We ran r2SCAN+rVV10 on amorphous 73ZrO2–19HfO2–8SiO2 (mol%) (remark: a learned potential made the glass) and found that its electronic contribution to the dielectric constant is 4.44 and its ε(0) is 21.5.
We ran r2SCAN+rVV10 on a-Al0.55Si0.45O0.827N0.599 (remark: a learned potential made the glass) and found that its electronic contribution to the dielectric constant is 3.23 and its ε(0) is 8.11.
We ran r2SCAN+rVV10 on a-Hf0.58Al0.42O1.608N0.121 (remark: a learned potential made the glass) and found that its electronic contribution to the dielectric constant is 4.02 and its ε(0) is 16.6.
When amorphous 26.7Y2O3–51.9ZrO2–21.5La2O3 (mol%) is calculated with r2SCAN+rVV10 (remark: a learned potential made the glass), the electronic contribution to the dielectric constant is 4.27 and the ε(0) is 22.5.
When amorphous Si49Te51 is calculated with r2SCAN+rVV10 (remark: a learned potential made the glass), the electronic contribution to the dielectric constant is 9.96 and the ε(0) is 13.0.
We ran r2SCAN+rVV10 on amorphous 41.9Al2O3–52.9SiO2–5.1P2O5 (mol%) (remark: a learned potential made the glass) and found that its electronic contribution to the dielectric constant is 2.42 and its ε(0) is 5.54.
When amorphous 64.6SiO2–22B2O3–13.4ZrO2 (mol%) is calculated with r2SCAN+rVV10 (remark: a learned potential made the glass; the cells have voids), the electronic contribution to the dielectric constant is 2.36 and the ε(0) is 4.67.
We ran r2SCAN+rVV10 on amorphous 37.9Al2O3–48.3HfO2–13.8SiO2 (mol%) (remark: a learned potential made the glass) and found that its electronic contribution to the dielectric constant is 3.39 and its ε(0) is 12.2.
We ran r2SCAN+rVV10 on amorphous Ta58Nb28Hf14 oxide (remark: a learned potential made the glass) and found that its electronic contribution to the dielectric constant is 4.34 and its ε(0) is 20.1.
We ran r2SCAN+rVV10 on amorphous 72.2Al2O3–13Ta2O5–14.8ZrO2 (mol%) (remark: a learned potential made the glass) and found that its electronic contribution to the dielectric constant is 3.25 and its ε(0) is 11.1.
When amorphous Si56Mg32Y12 oxide is calculated with r2SCAN+rVV10 (remark: a learned potential made the glass), the electronic contribution to the dielectric constant is 2.61 and the ε(0) is 7.31.
When a-Si0.44Al0.33Ca0.23O0.642N0.642 is calculated with r2SCAN+rVV10 (remark: a learned potential made the glass), the electronic contribution to the dielectric constant is 3.41 and the ε(0) is 9.29.